Formula  Symmetry  Functional  Remark  Result
tetragonal In2NaAgTe4  I-42m, No. 121  PET-OMat-S (machine-learned potential)  -  unit cell volume 593.7 Å³; number of formula units Z 2; volume per atom 37.11 Å³
trigonal Ti6CN  P-31c, No. 163  r²SCAN  -  volume of the unit cell 225.6 Å³; number of atoms in the cell 16
HfTiSi4  Amm2  r²SCAN  -  unit cell volume (12 atoms) 182.4 Å³; volume per atom 15.20 Å³
tetragonal CuCo2Hf3  P4/mmm, No. 123  r²SCAN  -  unit-cell volume 94.61 Å³; number of atoms in the cell 6; volume per atom 15.77 Å³
Cs2PbCl2I2  I4/mmm  PBEsol  -  unit cell volume 595.4 Å³; number of atoms in the cell 14
triclinic Mo2Cu2O7  P-1, No. 2  r²SCAN  -  cell volume V 268.7 Å³; number of formula units Z 2
orthorhombic InMnSiO5  Pnnm, No. 58  r2SCAN+U  -  unit cell volume (32 atoms) 434.2 Å³
orthorhombic MnBaLiO3  Cmcm, No. 63  r2SCAN+U  -  cell volume V 306.2 Å³; number of atoms in the cell 24
In2GaAlSb4  R3m  PBEsol  -  unit cell volume (hexagonal axes, 24 atoms) 760.6 Å³
orthorhombic HgLi2SiS2Se2  Fmm2, No. 42  r²SCAN  -  unit cell volume 713.4 Å³; number of formula units Z 4; volume per atom 22.29 Å³
orthorhombic Cu3PdCa4  Pmm2, No. 25  r²SCAN  -  unit cell volume (8 atoms) 188.6 Å³
tetragonal TiHfN2  P4/nmm, No. 129  r²SCAN  -  volume of the unit cell 85.60 Å³; number of formula units Z 2; volume per atom 10.70 Å³
Nb4Ru2Mo3  P-3m1  r²SCAN  -  cell volume 145.5 Å³; number of formula units Z 1; volume per atom 16.16 Å³
tetragonal Pd4Nb5As4  I4/m, No. 87  PBEsol  -  volume of the conventional unit cell (Z = 2) 410.9 Å³; volume per atom 15.80 Å³
rhombohedral ordered InAs0.5Sb0.5  R3m, No. 160  HSE06  -  volume of the unit cell (hexagonal axes) 761.8 Å³; number of atoms in the cell 24; volume per atom 31.74 Å³
fluorite-type CuAl2  Fm-3m  EAM (force field)  -  unit cell volume 204.2 Å³; number of atoms in the cell 12
orthorhombic Sn2MgY3  Pmc2_1, No. 26  r²SCAN  -  volume of the conventional unit cell (12 atoms) 329.5 Å³
BaAgP  P63/mmc  r2SCAN+D3(BJ)  -  cell volume V 154.9 Å³; number of formula units Z 2
tetragonal tungsten monoboride  -  r²SCAN  -  cell volume V 165.4 Å³; number of formula units Z 8
monoclinic Er2Na2B2TeO10  P2_1/c, No. 14  r²SCAN  -  unit-cell volume 401.5 Å³; number of atoms in the cell 34
monoclinic BiYO4  P2/c, No. 13  r²SCAN  -  conventional cell volume (12 atoms) 157.9 Å³
trigonal CuNi2Co5  P3m1, No. 156  PET-OMat-S (machine-learned potential)  -  conventional cell volume 87.38 Å³; number of atoms in the cell 8; volume per atom 10.92 Å³
tetragonal Cu4Ag  P4/nmm, No. 129  r²SCAN  doubtful: it relaxed to a cell whose proportions differ from the given one's by over 8%  unit cell volume (Z = 2) 126.5 Å³; volume per atom 12.65 Å³
tetragonal Al4Pt3MgLa2  P-4m2, No. 115  r²SCAN  -  volume of the conventional unit cell (10 atoms) 202.5 Å³